Ti8Au2C3N3 [P-3m1, No. 164] by DFT-r2SCAN -> reflectance (450 nm) 45 %, reflectance (550 nm) 55 %, reflectance (633 nm) 54 %, reflectance (650 nm) 54 %
tetragonal IrO2(100) contact on rhombohedral BiFeO3(11-20) by r2SCAN+rVV10 with HSE06 band edges (remark: this method failed a lab check: a barrier's change between two metals on one substrate) -> electron barrier 1.47 eV, hole barrier 1.91 eV
ScSiTe3 [P-31m, No. 162], free-standing 2D crystal, 2-layer by r2SCAN+D3(BJ) -> cleavage energy 0.29 J/m²
Mg7Si4O14(OH)2 [C2, No. 5] by rev-vdW-DF2 -> lattice constant a 10.254 Å, lattice constant b 11.666 Å, lattice constant c 5.699 Å, cell angle β 126.47 degrees